DFT results

MS0 run on ordered Hg0.25Cd0.75Se0.5Te0.5 (P3m1) finished: cell volume (8 atoms) = 254.0 Å³
DFT (PBE) run on MgSeSrTe (R3m) finished: unit cell volume (hexagonal axes, 12 atoms) = 346.2 Å³
DFT (PBEsol) run on AgS4Sc3 (Pm-3m) finished: volume of the conventional unit cell (8 atoms) = 141.2 Å³
DFT (PBE) run on Ge2SnN4 (Pm) finished: unit cell volume = 198.4 Å³, number of atoms in the cell = 14, volume per atom = 14.17 Å³
PBEsol+D3(BJ) run on AlSb (F-43m) finished: cell volume = 230.1 Å³, number of atoms in the cell = 8
MACE-MPA-0 (machine-learned potential) run on Cd2MgO6Zn3 (P31m) finished: volume of the conventional unit cell (12 atoms) = 165.6 Å³
DFT (PBEsol) run on ordered HgS0.5Se0.25Te0.25 (Cm) finished: conventional cell volume = 372.0 Å³, number of atoms in the cell = 16, volume per atom = 23.25 Å³
DFT (LDA) run on BiClSe (Pnma) finished: unit-cell volume (12 atoms) = 314.1 Å³, volume per atom = 26.18 Å³
DFT (r2SCAN) run on elpasolite CrF6NaRb2 finished: cell volume = 591.2 Å³, number of atoms in the cell = 40
HISS run on Cs3K3S2Se3Te (R3) finished: cell volume (hexagonal axes) = 1449 Å³, number of atoms in the cell = 36, volume per atom = 40.25 Å³
DFT (r2SCAN) run on sulvanite Cu3NbSe4 finished: volume of the conventional unit cell = 181.3 Å³, number of formula units Z = 1
DFT (r2SCAN) run on Bi2SnSr (P4/mmm) finished: unit cell volume = 124.8 Å³, number of formula units Z = 1